NaPr₂IrO₆ in P2₁/c, No. 14 by DFT (r2SCAN) -> unit cell volume 263.0 Å³, number of atoms in the cell 20
Ni₃In₂Te₂ in R3̄m, No. 166 by DFT (PBEsol) -> unit cell volume (hexagonal axes) 388.4 Å³, number of atoms in the cell 21
InAlN₂ in Pmc2₁, No. 26 by DFT (PBE) -> unit cell volume 104.7 Å³, number of formula units Z 2
antiperovskite Ti₃TlC by DFT (PBE) -> unit cell volume 77.27 Å³, number of atoms in the cell 5
Ti5W in C2/m by DFT (LDA) -> unit cell volume 376.3 Å³, number of atoms in the cell 24
K₂Ti(AsO₄)₂ in P3̄, No. 147 by hybrid DFT (HSE06) -> unit cell volume 211.0 Å³, number of formula units Z 1, volume per atom 16.23 Å³
EuNi₂ in Fd3̄m, No. 227 by DFT (r2SCAN) -> unit cell volume (24 atoms) 375.8 Å³
Ag₂ZnSiSO₃ in Pc, No. 7 by DFT (PBEsol) -> unit cell volume (16 atoms) 227.8 Å³
L10 NiPt in P4/mmm by mBEEF -> unit cell volume (2 atoms) 25.52 Å³
Mg₂SCl₂ in P3̄m1, No. 164 by r2SCAN+D3(BJ) -> unit cell volume (Z = 1) 99.95 Å³
RbTl₄Cl₅ in P4/m, No. 83 by r2SCAN+rVV10 -> unit cell volume 277.1 Å³, number of formula units Z 1
V₆Ni₃Pt in Amm2, No. 38 by DFT (PBEsol) -> unit cell volume (20 atoms) 245.3 Å³
Bi2Hf31Ti11O88 in P1 by DFT (r2SCAN) -> unit cell volume 1456 Å³, number of formula units Z 1, volume per atom 11.03 Å³
zinc arsenide in P4₂/nmc, No. 137 by MACE-MPA-0 (a learned potential that was trained on PBE), at its own relaxed structure and not DFT's -> unit cell volume 854.0 Å³, number of formula units Z 8
Ag₃Au₅ in Amm2, No. 38 by r2SCAN+rVV10+SOC -> unit cell volume (16 atoms) 272.0 Å³, volume per atom 17.00 Å³
Y₂Sc₂Zr₃Ta₄C₈ in C2/m, No. 12 by DFT (r2SCAN) -> unit cell volume (38 atoms) 586.0 Å³